Calculated properties

PBEsol+DMFT gives trigonal RhAgCuAl5 [P3m1, no. 156] an electronic heat capacity coefficient γ of 5.968 mJ/(mol K²).

PBEsol+DMFT predicts that cubic MgRuRhSi [F-43m, no. 216] has an electronic heat capacity coefficient γ of 2.804 mJ/(mol K²).

r2SCAN+U predicts that monoclinic CrSO4·3H2O [Cc, no. 9] has a vibrational entropy (50 K) of 20 J/(mol K), a vibrational entropy (100 K) of 61 J/(mol K), a vibrational entropy (200 K) of 141 J/(mol K), a vibrational entropy (298 K) of 208 J/(mol K), a vibrational entropy (600 K) of 370 J/(mol K) and a vibrational entropy (1000 K) of 518 J/(mol K).

r2SCAN gives rhombohedral TlInS2 [R3m, no. 160] a lowest optical phonon at the zone centre (negative if imaginary) of 47.30 cm⁻¹, a mean linear thermal expansion coefficient at 300 K of 19.07 10⁻⁶/K, a thermal expansion coefficient across the c axis at 300 K of 10.98 10⁻⁶/K, a thermal expansion coefficient along the c axis at 300 K of 35.23 10⁻⁶/K, a mean Grüneisen parameter at 300 K of 1.841 and a heat capacity at constant pressure at 300 K of 97.68 J/(mol K).

PET-OMAD-S (machine-learned potential) predicts that beta-TeO3 has an entropy at 298.15 K of 71.84 J/(mol K). Measurements on it find a standard entropy of 63.48 J/(mol K) (298 K).

PBEsol+DMFT gives orthorhombic Co3Ni5 [Cmmm, no. 65] an electronic heat capacity coefficient γ of 173.92 mJ/(mol K²).

r2SCAN+U predicts that monoclinic La2CoInO6 [P2_1/c, no. 14] has a vibrational entropy (50 K) of 15 J/(mol K), a vibrational entropy (100 K) of 56 J/(mol K), a vibrational entropy (200 K) of 143 J/(mol K), a vibrational entropy (298 K) of 216 J/(mol K), a vibrational entropy (600 K) of 370 J/(mol K) and a vibrational entropy (1000 K) of 492 J/(mol K).

PBEsol predicts that tetragonal LuOs2Si2 [I4/mmm, no. 139] has a mean linear thermal expansion coefficient at 300 K of 6.222 10⁻⁶/K, a mean Grüneisen parameter at 300 K of 1.556, a heat capacity at constant pressure at 300 K of 113.00 J/(mol K) and an entropy at 298.15 K of 151.35 J/(mol K).

r2SCAN+rVV10 predicts that amorphous C57N19Si16B8 at 2.788 g/cm³ (remark: a learned potential made the glass; the alloy has partly unmixed) has a vibrational entropy at 300 K of 0.867 k_B per atom and a zero-point energy of 141 meV/atom.

r2SCAN predicts that ZrFe4B [P6/mmm] has an energy above hull of 140 meV/atom, a cohesive energy of 5.27 eV/atom, a states at Fermi level of 0.53 per eV per atom, an unenhanced Sommerfeld coefficient of 7.44 mJ/(mol K²) and a density of 7.33 g/cm³.

r2SCAN+U predicts that tetragonal PbVO3 has an isochoric heat capacity (50 K) of 21.5 J/(mol K), an isochoric heat capacity (100 K) of 47.0 J/(mol K), an isochoric heat capacity (200 K) of 82.0 J/(mol K), an isochoric heat capacity (298 K) of 99.0 J/(mol K), an isochoric heat capacity (600 K) of 116.5 J/(mol K) and an isochoric heat capacity (1000 K) of 121.5 J/(mol K).

r2SCAN predicts that rhombohedral Ni [R-3m, no. 166] has an energy above hull of 20 meV/atom, a cohesive energy of 4.63 eV/atom, a states at Fermi level of 0.88 per eV per atom, an unenhanced Sommerfeld coefficient of 2.08 mJ/(mol K²) and a density of 9.23 g/cm³. In the lab, Ni (Fm-3m) shows a cohesive energy of 4.45 eV per atom and a Sommerfeld coefficient of 7.02 mJ/(mol K²) (low temperature, low-temperature heat capacity). In the lab, Ni (phase not stated) shows a density of 8960 kg/m³ (100 K).

r2SCAN+rVV10 gives RhVSe4 [P-1] an energy above hull of 103 meV/atom, a cohesive energy of 4.20 eV/atom, a states at Fermi level of 0.51 per eV per atom, an unenhanced Sommerfeld coefficient of 7.20 mJ/(mol K²) and a density of 6.44 g/cm³.

r2SCAN+rVV10 predicts that trigonal YSiTe3 [P-31m, no. 162] has a vibrational entropy (50 K) of 35.0 J/(mol K), a vibrational entropy (100 K) of 84.5 J/(mol K), a vibrational entropy (200 K) of 153.5 J/(mol K), a vibrational entropy (298 K) of 199.0 J/(mol K), a vibrational entropy (600 K) of 283.0 J/(mol K) and a vibrational entropy (1000 K) of 346.0 J/(mol K).

r2SCAN gives SrMg3Cu2 [P6/mmm] an energy above hull of 60 meV/atom, a cohesive energy of 2.51 eV/atom, a states at Fermi level of 0.46 per eV per atom, an unenhanced Sommerfeld coefficient of 6.54 mJ/(mol K²) and a density of 3.64 g/cm³.

r2SCAN gives Ba4Ca5 [I4/mmm] an energy above hull of 34 meV/atom, a cohesive energy of 2.03 eV/atom, a states at Fermi level of 1.21 per eV per atom, an unenhanced Sommerfeld coefficient of 25.65 mJ/(mol K²) and a density of 2.60 g/cm³.